* Ba3Ge2Si (Pnma, No. 62): DFT-r2SCAN V/N 33.6 Å³ per atom